Computed values

cubic MgO in F-43m | SevenNet-0 (machine-learned potential) | unit cell volume 98.53 Å³ | number of atoms in the cell 8
monoclinic InZn₂CoMg₂ in C2/m | PET-OMat-S (machine-learned potential) | conventional cell volume (12 atoms) 205.2 Å³ | volume per atom 17.10 Å³
monoclinic SbH₃C₂O₄F₆ in Cc | r²SCAN+rVV10 | unit-cell volume (Z = 4) 693.1 Å³
triclinic WHf₁₅O₃₂ in P1 | r²SCAN | volume of the conventional unit cell 551.5 Å³ | number of atoms in the cell 48
hexagonal GaAuHf in P-6m2 | PBEsol (remark: doubtful: the cell's symmetry or starting geometry may have kept it from a lower structure) | cell volume (Z = 2) 104.8 Å³
SrCaW2O8 in P2 | r²SCAN | cell volume V 161.3 Å³ | number of atoms in the cell 12
Ti3VSe6 in R-3 | r²SCAN | cell volume (hexagonal axes) 618.3 Å³ | number of atoms in the cell 30
monoclinic Cu₅Pt in C2/m | PBE | unit cell volume (Z = 2) 152.2 Å³ | volume per atom 12.68 Å³
tetragonal Ru₂Sc₃BaGe in I4/mmm | r²SCAN | unit-cell volume 638.1 Å³ | number of formula units Z 4
rhombohedral SiC in R-3m | MEAM (force field) | cell volume V (hexagonal axes, Z = 6) 117.6 Å³ | volume per atom 9.799 Å³
monoclinic YLaTe₂F₂ in P2/m | PBEsol | volume of the unit cell (12 atoms) 307.5 Å³
Ba4CrGeS8 in Pmc21 | r²SCAN | conventional cell volume (28 atoms) 759.4 Å³ | volume per atom 27.12 Å³
rhombohedral SrGeCO in R3m | PBEsol | cell volume V (hexagonal axes) 218.8 Å³ | number of atoms in the cell 12 | volume per atom 18.23 Å³
orthorhombic Zr₂HfSc₉ in Immm | BEEF-vdW | cell volume V (Z = 2) 567.3 Å³ | volume per atom 23.64 Å³
cubic TaKO₃ | vdW-DF | volume of the conventional unit cell (5 atoms) 66.40 Å³ | volume per atom 13.28 Å³
trigonal SbGaP₂ in P3m1 | PBE | volume of the conventional unit cell 108.5 Å³ | number of atoms in the cell 4